Mg2CoSn [P63/mmc] / MACE-MPA-0 (machine-learned potential) / cell volume V: 144.6 Å³ / number of atoms in the cell: 8 / volume per atom: 18.07 Å³
Co3Cu5 [P4/mmm] / GGA-PBEsol / cell volume V: 88.06 Å³ / number of atoms in the cell: 8
Ba8Mn13Pd3O40 [P-1] / r2SCAN+U / cell volume V: 832.6 Å³ / number of formula units Z: 1 / volume per atom: 13.01 Å³
Ca2Bi2Te3SeBr2 [Cm] / r²SCAN / cell volume V (Z = 2): 709.8 Å³ / volume per atom: 35.49 Å³
Pb3O4 [P21/c] / r2SCAN+rVV10 / cell volume V (14 atoms): 256.6 Å³ / volume per atom: 18.33 Å³
monoclinic FePO4 [P21/c] / r2SCAN+U / cell volume V: 332.9 Å³ / number of atoms in the cell: 24
Li2CdGeS3Se [Cm] / GGA-PBEsol / cell volume V: 344.0 Å³ / number of atoms in the cell: 16
cubic MgTi2O4 / SevenNet-l3i5 (machine-learned potential) / cell volume V: 623.0 Å³ / number of atoms in the cell: 56
Lu4Sn3GeO14 [R-3m] / GGA-PBEsol / cell volume V (hexagonal axes): 793.2 Å³ / number of formula units Z: 3
cubic NiSe2 / LAK / cell volume V: 239.4 Å³ / number of atoms in the cell: 12 / volume per atom: 19.95 Å³
fcc Re / rSCAN / cell volume V: 58.95 Å³ / number of atoms in the cell: 4
Cd3Hg2S5 [Imm2] / Stillinger-Weber (force field) / cell volume V: 499.1 Å³ / number of formula units Z: 2
Zr2AlSiGe [Imm2] / r2SCAN+SOC / cell volume V: 176.6 Å³ / number of atoms in the cell: 10 / volume per atom: 17.66 Å³
ZrCuAl2 [P4/mmm] / GGA-PBEsol / cell volume V: 63.82 Å³ / number of formula units Z: 1
Nb6Co2BiSb [Pm] / HSE / cell volume V (Z = 1): 178.7 Å³ / volume per atom: 17.87 Å³
MoSi2 [P4/mmm] / WC / cell volume V: 47.02 Å³ / number of atoms in the cell: 3 / volume per atom: 15.67 Å³
Cd3TeO6 [P21/c] / HSE / cell volume V (20 atoms): 251.2 Å³
WPtCu [P4/nmm] / r2SCAN+D3(BJ)+SOC / cell volume V (6 atoms): 83.66 Å³
LaP [P63/mmc] / r²SCAN / cell volume V: 114.4 Å³ / number of formula units Z: 2
K2CuAuF6 [I4/mmm] / PET-MAD-S 1.6 (machine-learned potential) / cell volume V (20 atoms): 309.4 Å³
Pd2OCl2 [I41/amd] / MACE-MPA-0 (machine-learned potential) / cell volume V: 443.0 Å³ / number of formula units Z: 4
Si2CGe [P-4m2] / r²SCAN / cell volume V (4 atoms): 60.60 Å³ / volume per atom: 15.15 Å³
ZrTiRu4Sn2 [P4/mmm] / HSE / cell volume V: 126.0 Å³ / number of formula units Z: 1 / volume per atom: 15.75 Å³
Mg2Zn3CdSe2Te4 [C2] / vdW-DF2 / cell volume V (24 atoms): 768.4 Å³ / volume per atom: 32.02 Å³